Calculated properties

| formula | symmetry | functional | remark | result |
|---|---|---|---|---|
| MoCo | P$\bar{6}$m2, no. 187 | GGA-PBE | - | unit cell volume (Z = 1) 26.77 Å³; volume per atom 13.38 Å³ |
| Ru$_{7}$RhNi$_{2}$ | P3m1, no. 156 | HSE06 | - | unit cell volume (Z = 1) 127.8 Å³ |
| KPdSn | P4/nmm, no. 129 | r²SCAN | - | unit cell volume (6 atoms) 178.1 Å³ |
| Li$_{3}$VS$_{3}$Se | R3m, no. 160 | r²SCAN | doubtful: two programs disagree under PBEsol | unit cell volume (hexagonal axes, Z = 3) 638.3 Å³; volume per atom 26.60 Å³ |
| Li$_{2}$CuW$_{2}$O$_{8}$ | P$\bar{1}$, no. 2 | SevenNet-0 (machine-learned potential) | - | unit cell volume (13 atoms) 148.0 Å³ |
| PbSn | F222, no. 22 | PET-OMat-S (machine-learned potential) | - | unit cell volume (40 atoms) 1233 Å³; volume per atom 30.83 Å³ |
| BaAu$_{5}$ | P6/mmm, no. 191 | PET-OMAD-S (machine-learned potential) | - | unit cell volume 133.6 Å³; number of atoms in the cell 6 |
| K$_{5}$AuAs$_{2}$ | R$\bar{3}$m, no. 166 | MACE-MPA-0 (machine-learned potential) | - | unit cell volume (hexagonal axes) 774.0 Å³; number of atoms in the cell 24 |
| MnTaTe$_{2}$ | Cmce, no. 64 | r2SCAN+rVV10 | - | unit cell volume (32 atoms) 772.8 Å³ |
| VW$_{2}$Si$_{6}$ | I4/mmm, no. 139 | r2SCAN+SOC | - | unit cell volume 236.3 Å³; number of formula units Z 2; volume per atom 13.13 Å³ |
| SrZr2NbN5 | C2/m | r²SCAN | - | unit cell volume 482.8 Å³; number of formula units Z 4; volume per atom 13.41 Å³ |
| Na$_{3}$Li$_{4}$Zn$_{3}$Cl$_{13}$ | P6$_{3}$, no. 173 | GGA-PBEsol | - | unit cell volume (46 atoms) 1079 Å³ |